DFT results

formula  space group  case  theory  average volume per atom [A^3/atom]
Bi$_{12}$SnO$_{20}$  No. 197  -1.2% uniaxial strain along [111]  DFT-r2SCAN  16